{"formula": "Al2MgTe2Se2", "sg": "P1", "xc": "HSE", "calculated Eg^dir [eV]": 3.20, "calculated band gap in the presence of spin-orbit coupling [eV]": 3.01, "calculated spin-orbit-corrected direct band-gap energy [eV]": 3.04}
{"formula": "(01-1)-oriented Zr5Mg2O12 surface", "sg": "P-1", "xc": "r2SCAN+rVV10", "surface energy per unit area [J/m2]": 1.24}